Simulation summary

compound & space group & experimental value & functional & remark & result \\
\hline
LaInOSe$_{2}$ & #129 & - & r²SCAN & - & energy above hull (E$_{hull}$) 0.0 meV atom⁻¹; energy of cohesion 4.89 eV atom⁻¹; ρ 6.16 g/cm³ \\
Ba2ZnB2S6 & C2/m & - & r²SCAN & - & energy above hull (E$_{hull}$) 91 meV atom⁻¹; energy of cohesion 4.53 eV atom⁻¹; ρ 3.71 g/cm³ \\
SnGeS2 & Pm & - & r2SCAN+rVV10 & - & energy above hull (E$_{hull}$) 53 meV atom⁻¹; energy of cohesion 3.78 eV atom⁻¹; ρ 4.56 g/cm³; spin-orbit-corrected formation energy per atom -0.356 eV atom⁻¹ \\
Mn$_{2}$GaO$_{4}$ & #91 & - & r2SCAN+U & - & energy above hull (E$_{hull}$) 20 meV atom⁻¹; ρ 5.25 g/cm³ \\
Rb3TaTe2S2 & Fmm2 & - & r2SCAN+rVV10 & - & energy above hull (E$_{hull}$) 26 meV atom⁻¹; energy of cohesion 3.96 eV atom⁻¹; ρ 4.18 g/cm³; spin-orbit-corrected formation energy per atom -1.210 eV atom⁻¹ \\
LaEu$_{2}$TaO$_{6}$ & #12 & - & r²SCAN & - & energy above hull (E$_{hull}$) 58 meV atom⁻¹; energy of cohesion 6.66 eV atom⁻¹; ρ 7.97 g/cm³; spin-orbit-corrected formation energy per atom -3.330 eV atom⁻¹ \\
Ba3TaAs3O & Pnma & - & r2SCAN+rVV10 & - & energy above hull (E$_{hull}$) 0.0 meV atom⁻¹; energy of cohesion 5.08 eV atom⁻¹; ρ 5.47 g/cm³; spin-orbit-corrected formation energy per atom -1.703 eV atom⁻¹ \\
RbDy(SO$_{4}$)$_{2}$ & #52 & - & r²SCAN & 4f levels left out & energy above hull (E$_{hull}$) 0.0 meV atom⁻¹; ρ 4.43 g/cm³ \\
TlHg2UI6 & R-3 & - & r2SCAN+U & - & energy above hull (E$_{hull}$) 175 meV atom⁻¹; ρ 5.92 g/cm³ \\
EuBO$_{3}$ & #2 & - & r²SCAN & - & energy above hull (E$_{hull}$) 35 meV atom⁻¹; energy of cohesion 6.37 eV atom⁻¹; ρ 5.91 g/cm³ \\
Tl3WBr8 & Cmc2_1 & - & r2SCAN+U+rVV10 & - & energy above hull (E$_{hull}$) 72 meV atom⁻¹; ρ 6.27 g/cm³ \\
Li$_{2}$PdRhF$_{8}$ & #65 & - & r²SCAN & - & energy above hull (E$_{hull}$) 16 meV atom⁻¹; energy of cohesion 3.81 eV atom⁻¹; ρ 4.60 g/cm³ \\
La2CuScTe5 & Cmc21 & - & r2SCAN+rVV10 & - & energy above hull (E$_{hull}$) 2 meV atom⁻¹; energy of cohesion 4.73 eV atom⁻¹; ρ 6.52 g/cm³; spin-orbit-corrected formation energy per atom -1.467 eV atom⁻¹ \\
Na$_{3}$PaCl$_{7}$ & #8 & - & r2SCAN+rVV10 & - & energy above hull (E$_{hull}$) 36 meV atom⁻¹; energy of cohesion 3.95 eV atom⁻¹; ρ 3.21 g/cm³; spin-orbit-corrected formation energy per atom -2.179 eV atom⁻¹ \\
C10H8MnN6O4S2 & P-1 & - & r2SCAN+rVV10 & - & energy above hull (E$_{hull}$) 455 meV atom⁻¹; energy of cohesion 4.77 eV atom⁻¹; ρ 1.89 g/cm³ \\
C$_{12}$H$_{8}$CdCl$_{2}$N$_{2}$ & #15 & - & r2SCAN+rVV10 & - & energy above hull (E$_{hull}$) 185 meV atom⁻¹; energy of cohesion 5.16 eV atom⁻¹; ρ 2.07 g/cm³ \\
RbCuMgF6 & Imma & - & r²SCAN & - & energy above hull (E$_{hull}$) 0.0 meV atom⁻¹; energy of cohesion 4.04 eV atom⁻¹; ρ 3.70 g/cm³ \\
C8H10N4O4 & P-1 & - & r2SCAN+rVV10 & - & energy above hull (E$_{hull}$) 236 meV atom⁻¹; energy of cohesion 4.78 eV atom⁻¹; ρ 1.65 g/cm³ \\
Cs & #225 & Cs (bcc, Im-3m): density = 1.873 g/cm³ (293 K); Cs (phase not stated): cohesive energy = 78.2 kJ/mol, or 0.81 eV per atom (298 K, enthalpy of atomization at 25 C) & r²SCAN & - & energy above hull (E$_{hull}$) 0.0 meV atom⁻¹; energy of cohesion 0.68 eV atom⁻¹; ρ 1.77 g/cm³ \\
Ba$_{5}$P$_{2}$OSe & #36 & - & r2SCAN+rVV10 & - & energy above hull (E$_{hull}$) 43 meV atom⁻¹; energy of cohesion 4.47 eV atom⁻¹; ρ 4.87 g/cm³ \\
Ag$_{2}$CdO$_{4}$ & #141 & - & r²SCAN & - & energy above hull (E$_{hull}$) 117 meV atom⁻¹; energy of cohesion 2.95 eV atom⁻¹; ρ 6.47 g/cm³ \\
Sc2SnS4 & Cmcm & - & r²SCAN & - & energy above hull (E$_{hull}$) 39 meV atom⁻¹; energy of cohesion 4.97 eV atom⁻¹; ρ 3.72 g/cm³; spin-orbit-corrected formation energy per atom -1.666 eV atom⁻¹ \\
KSb2O4(PO4) & C2/c & - & r²SCAN & - & energy above hull (E$_{hull}$) 0.0 meV atom⁻¹; energy of cohesion 4.60 eV atom⁻¹; ρ 4.46 g/cm³; spin-orbit-corrected formation energy per atom -1.920 eV atom⁻¹ \\
C$_{10}$H$_{18}$N$_{8}$S$_{2}$ & #15 & - & r2SCAN+rVV10 & - & energy above hull (E$_{hull}$) 247 meV atom⁻¹; energy of cohesion 4.31 eV atom⁻¹; ρ 1.47 g/cm³ \\